Computed values

crystal  symmetry  case  theory  κ_L,c (300 K, BTE, HSE06) [W/(m·K)]
Si3P4  C2/m  temperature: 300  HSE06  6.57
baddeleyite-type NbON  -  temperature: 300  HSE06  20.24
LiGeAsO5  P-1  temperature: 300  HSE06  11.25
triclinic SnGe4Si2  P-1, no. 2  temperature: 300  HSE06  26.63
Li2SiO3  Cmc21  temperature: 300  HSE06  14.11